Calculated properties

Pb2HfZrO6 (P4/mmm) / MACE-MPA-0+D3(BJ) (machine-learned potential) / unit cell volume: 144.1 Å³ / number of atoms in the cell: 10
BaBeSiO4 (R3) / r2SCAN / cell volume (hexagonal axes): 286.7 Å³ / number of atoms in the cell: 21 / volume per atom: 13.65 Å³
Ba3Ti2O6 (I4/mmm) / MACE-MPA-0 (machine-learned potential) / unit cell volume (Z = 2): 364.9 Å³
Mn2P2O7 (P21/c) / LDA (remark: not the ground state) / cell volume (22 atoms): 239.4 Å³
Au5BO4 (C2) / r2SCAN / unit cell volume (160 atoms): 2322 Å³ / volume per atom: 14.51 Å³
YFe4P12 (Im-3) / r2SCAN / volume of the conventional unit cell: 466.8 Å³ / number of formula units Z: 2
Ir2PdGa3 (P4/mmm) / r2SCAN / unit-cell volume: 84.73 Å³ / number of atoms in the cell: 6
half-Heusler ZrNiGe / HSE06 / unit cell volume: 199.4 Å³ / number of atoms in the cell: 12
CuPt-ordered InAlP2 (R3m) / GFN1-xTB (tight binding) / cell volume V (hexagonal axes, 12 atoms): 285.5 Å³ / volume per atom: 23.79 Å³
barium digermanide (BaGe2) (P6/mmm) / SOGGA11 / conventional cell volume (Z = 1): 88.06 Å³ / volume per atom: 29.35 Å³
Ga3AlN2P2 (Amm2) / HISS / unit cell volume: 240.4 Å³ / number of formula units Z: 2 / volume per atom: 15.02 Å³
La6RuPt (P21/m) / PBEsol / unit cell volume: 473.3 Å³ / number of atoms in the cell: 16